{"formula": "Cs3NbSe2Te2", "sg": "Fmm2", "xc": "r2SCAN+rVV10+SOC", "hole eff. mass (directional harmonic avg.) [m0]": 1.496}
{"formula": "cubic CdSe", "sg": "No. 216", "case": "+2.4% biaxial strain in the (110) plane, other dimensions held", "experimental value": "unstrained CdSe (P63mc): hole mass = 0.6 m_e (density-of-states)", "xc": "SCAN", "hole eff. mass (directional harmonic avg.) [m0]": 0.211, "E_strained − E_unstrained [meV atom⁻¹]": 10.76, "average in-plane normal stress (+ tensile, − compressive) [GPa]": 2.576}
{"formula": "PbMnC2O6", "sg": "No. 166", "xc": "optB88-vdW", "remark": "doubtful", "hole eff. mass (directional harmonic avg.) [m0]": 1.669}
{"formula": "NaCa2SbO", "sg": "No. 123", "xc": "mBEEF", "hole eff. mass (directional harmonic avg.) [m0]": 0.221}
{"formula": "cubic BaTiO3", "sg": "Pm-3m", "case": "at 16 GPa", "xc": "DFT-LDA", "remark": "doubtful", "hole eff. mass (directional harmonic avg.) [m0]": 0.558}
{"formula": "HfZr2S2Se4", "sg": "No. 156", "xc": "rev-vdW-DF2", "remark": "doubtful: the gap is so narrow that the bands may be inverted", "hole eff. mass (directional harmonic avg.) [m0]": 0.261}
{"formula": "CaPb3Ge2O8", "sg": "No. 5", "case": "+0.5% uniaxial strain along [010]", "xc": "GGA-PBEsol", "remark": "doubtful", "hole eff. mass (directional harmonic avg.) [m0]": 1.204}
{"formula": "Cs2TlCl5", "sg": "No. 107", "xc": "HLE16", "hole eff. mass (directional harmonic avg.) [m0]": 3.542}
{"formula": "CS14", "sg": "No. 166", "case": "at 2 GPa", "xc": "r2SCAN+D3(BJ)", "hole eff. mass (directional harmonic avg.) [m0]": 2.544}
{"formula": "CaPS3", "sg": "No. 148", "xc": "DFT-LDA", "remark": "doubtful", "hole eff. mass (directional harmonic avg.) [m0]": 1.507}
{"formula": "NaZnP", "sg": "P63/mmc", "xc": "DFT-LDA", "hole eff. mass (directional harmonic avg.) [m0]": 0.205}
{"formula": "CsRbCu6Se4", "sg": "Cm", "xc": "r²SCAN", "remark": "doubtful", "hole eff. mass (directional harmonic avg.) [m0]": 0.368}